Computed values

crystal; space group; theory; result
CaFe6As4; P-6m2; DFT-r2SCAN; magnetic moment 0.00 μB per formula unit
K2Cu(SeO4)2·6H2O; P21/c; DFT-r2SCAN; total magnetic moment 1.00 μB/formula unit